Q: What does r²SCAN+U+rVV10 give for Na<sub>2</sub>TlMnCl<sub>6</sub> (#146)?
A: The sizes of spin moments (with spin-orbit coupling, Mn) is 4.39 μB.

Q: What does WC give for neutral antisite Na on the Tl sublattice (next to 5 K, 1 Na and 6 Tl) in K<sub>8</sub>Na<sub>3</sub>Tl<sub>13</sub> (#166) (calculated in a cell of 24 atoms)?
A: The density of states within about 0.4 eV of the Fermi level is 0.412 states/eV per atom.

Task: estimate the r2SCAN meta-GGA result for Ni2SnAs (Pmmn).
Answer: resistivity times mean free path along worst axis 11.1 ×10⁻¹⁶ Ω m²

Task: estimate the r2SCAN meta-GGA result for TiVMoMn (#99).
Answer: field gradient Vzz (Mn) -1.97 ×10²¹ V/m², field gradient's asymmetry (Mn) 0.00, quadrupole coupling size (Mn) 15.7 MHz and highest NQR line (Mn) 4.70 MHz

Task: estimate the r²SCAN + SOC result for hole transport in Sb<sub>2</sub>TeS<sub>2</sub> (#166) (remark: The undoped crystal's own electrons and holes change the coefficient by 10 μV/K or more up to 10¹⁸ per cm³ at 600 K and up to 10¹⁹ at 900 K, and the second set's often at heavier doping and lower temperature too. Those values, of which some even have their sign reversed, hang on the gap, and on giving electrons and holes the same relaxation time. r2SCAN usually makes a gap too narrow. HSE06 gives these bands a gap of 1.08 eV).
Answer: Seebeck coefficient at 600 K (doping 1e+18 per cm³) 701 μV/K, Seebeck coefficient at 600 K (doping 1e+19 per cm³) 515 μV/K, Seebeck coefficient at 600 K (doping 1e+20 per cm³) 320 μV/K and Seebeck coefficient at 600 K (doping 1e+21 per cm³) 148 μV/K

Q: What does r2SCAN meta-GGA give for YScMg4Zn2 (P-4m2)?
A: The field gradient Vzz (Zn) is 0.04 ×10²¹ V/m², the field gradient's asymmetry (Zn) is 0.65, the quadrupole coupling size (Zn) is 0.122 MHz and the highest NQR line (Zn) is 0.034 MHz.

Task: estimate the r²SCAN+rVV10 result for K2Au2Se3 (C2/c).
Answer: field gradient Vzz (K) -0.53 ×10²¹ V/m², field gradient's asymmetry (K) 0.50, quadrupole coupling size (K) 0.771 MHz and highest NQR line (K) 0.401 MHz

Task: estimate the r²SCAN+rVV10 result for the fcc Cu(110)/zinc-blende AlSb(110) interface.
Answer: shortest distance across 2.47 Å and interface dipole 0.157 eV

Q: What does HSE06 hybrid DFT give for Ta<sub>6</sub>V<sub>2</sub>Pd (#71)?
A: The density of states within about 0.2 eV of the Fermi level is 0.636 states/eV per atom.

Q: What does r2SCAN meta-GGA give for ordered Rb<sub>0.5</sub>K<sub>0.5</sub>TlO (#8) (T/K = 300)?
A: The frequency below which heat is carried in 100 nm grains (50%) is 36 cm-1 and the frequency below which heat is carried in 100 nm grains (90%) is 103 cm-1.

Task: estimate the r2SCAN meta-GGA result for Ti<sub>6</sub>PdBi<sub>2</sub> (#189).
Answer: plasma frequency 1.62 eV, rms Fermi velocity 1.72 ×10⁵ m/s, resistivity times mean free path 36.1 ×10⁻¹⁶ Ω m², lowest plasma frequency 0.96 eV, highest plasma frequency 2.45 eV and resistivity times mean free path along best axis 16.2 ×10⁻¹⁶ Ω m²

Task: estimate the r²SCAN+D3(BJ) result for the (11-20) face of ordered Mg<sub>0.5</sub>Cd<sub>0.5</sub>S<sub>0.75</sub>Te<sub>0.25</sub> (#156) (d<sub>slab</sub> = 4.2 Å).
Answer: surface electron affinity 3.16 eV

Task: estimate the r2SCAN meta-GGA result for Y3Zn2In4 (C2/m).
Answer: interband ε2 (3 eV) 15 and interband ε2 (5 eV) 7.2

Task: estimate the r²SCAN+rVV10 result for NH<sub>4</sub>AlBr<sub>4</sub> (#88).
Answer: hole mass (in the ab plane) 4.1 m_e and hole mass (along c) 7.8 m_e

Q: What does r2SCAN meta-GGA give for SrAg<sub>5</sub>Ga<sub>2</sub> (#71)?
A: The states at the Fermi level per eV per atom of its element (Sr 4d) is 0.54, the states at the Fermi level per eV per atom of its element (Ag 4d) is 0.064, the states at the Fermi level per eV per atom of its element (Ga 4s) is 0.062 and the states at the Fermi level per eV per atom of its element (Ga 4p) is 0.73.

Task: estimate the LDA+SOC result for Ti3Au (P4/mmm).
Answer: density of states within about 0.2 eV of the Fermi level 1.039 states/eV per atom and mean Fermi velocity 1.931 10⁵ m/s